Calculated properties

Ir1 O4 Rh1 [I4_1md] by r2SCAN meta-GGA -> Fermi-level DOS including spin-orbit effects 0.53 per eV per atom, binding energy per atom relative to free atoms (SOC included) 4.83 eV/atom
HfP [R3m] by r2SCAN meta-GGA -> Fermi-level DOS including spin-orbit effects 0.16 per eV per atom, binding energy per atom relative to free atoms (SOC included) 6.09 eV/atom
Pd1 Pt5 Sc6 [Cmmm] by r2SCAN meta-GGA -> Fermi-level DOS including spin-orbit effects 0.54 per eV per atom
Ir2WAl [P4/mmm] by r2SCAN meta-GGA -> Fermi-level DOS including spin-orbit effects 0.21 per eV per atom, binding energy per atom relative to free atoms (SOC included) 6.63 eV/atom